DFT results

Crystal	Space group	Case	Functional	Conduction band minimum below the vacuum level [eV]
In2AlAs3	Imm2	(010) surface, 12.6 Å film	HSE06@PBE	3.77